DFT results

| Formula | Space group | Method | Superconducting transition temperature from anisotropic Eliashberg theory [K] |
|---|---|---|---|
| MgIn₂ | I4/mmm | anisotropic Eliashberg theory in PBEsol | 2.1 |
| H-phase Ti₂CS | - | anisotropic Eliashberg theory in PBEsol | 0.0 |
| BaCa | Pm-3m | anisotropic Eliashberg theory in PBEsol | 0.1 |
| Pt₅InP | P4/mmm | anisotropic Eliashberg theory in PBEsol | 0.0 |